Computed values

Q: What does r2SCAN give for the Cu-Ag-Zn compound CuAgZn<sub>6</sub> in Pmm2 (remark: metallic, and in good metals electrons carry most of the heat)?
A: The Pugh's ductility index (B/G) is 2.19, the longitudinal speed of sound is 4.56 km/s, the shear wave velocity is 2.43 km/s, the average elastic wave velocity v<sub>m</sub> is 2.71 km/s, the T<sub>Debye</sub> is 335 K and the lower limit of lattice thermal conductivity is 0.90 W m⁻¹ K⁻¹.

Task: estimate the r2SCAN with HSE06 band edges result for dysprosium on the bismuth site in Bi<sub>2</sub>O<sub>2</sub>(SeO<sub>4</sub>) in Ccce (chemical potential limit: equilibrium with host decomposition phases) (remark: further charges may be stable).
Answer: defect formation energy at mid-gap 0.20 eV

Task: estimate the r2SCAN result for the (112) surface plane of Hf<sub>3</sub>SiO<sub>8</sub> in I-42m (top layer O, then O and 2 O, from the bulk band edges).
Answer: surface ionization energy 7.47 eV

Task: estimate the r2SCAN shifted to the HSE06 gap result for barium hafnium oxide (Ba<sub>2</sub>HfO<sub>4</sub>) in I4/mmm.
Answer: ordinary-ray index of refraction at a wavelength of 589 nm 1.99 and refractive index n in the crystallographic c direction at λ = 589 nm 2.03

Task: estimate the r2SCAN result for the W-Ga compound W<sub>3</sub>Ga in Pm-3n.
Answer: N(E<sub>F</sub>) 0.36 per eV per atom

Task: estimate the r2SCAN result for B<sub>4</sub>P<sub>2</sub>AsSb in P-4m2.
Answer: formation energy per atom -0.10 eV per atom

Q: What does r2SCAN+rVV10 give for FrHBr<sub>2</sub> in C2/c?
A: The calculated energy gap is 4.82 eV.

Q: What does r2SCAN+rVV10 give for C14H13O5P in P-1?
A: The n-type DOS effective mass is 6.4 m₀, the N<sub>c</sub> at 300 K is 4.1e+20 cm⁻³, the CB1–CB2 separation is 0.46 eV, the hole effective mass is 8.7 m₀, the valence-band density-of-states effective mass is 8.3 m₀ and the effective DOS N<sub>v</sub> (T = 300 K) is 6e+20 cm⁻³.

Q: What does r2SCAN+U give for Tl2UI4F2 in C2/m?
A: The d<sub>NN</sub>(U–F) is 2.03 angstrom, the d<sub>NN</sub>(U–I) is 3.10 angstrom and the d<sub>NN</sub>(Tl–I) is 3.59 angstrom.

Task: estimate the r2SCAN result for Hf<sub>3</sub>PdPt<sub>2</sub>ZnIn<sub>2</sub> in Amm2.
Answer: Fermi-level DOS including spin-orbit effects 0.22 per eV per atom

Task: estimate the PET-OMat-S (machine-learned potential) result for the Ti-In compound Ti<sub>3</sub>In<sub>2</sub> in R-3m.
Answer: lowest optical-branch frequency at the BZ center (negative for an imaginary mode) 112.3 cm^-1

Q: What does r2SCAN+rVV10 give for Pb<sub>4</sub>OS<sub>3</sub> in Pm-3m?
A: The net magnetic moment μ is 0.00 μB/atom.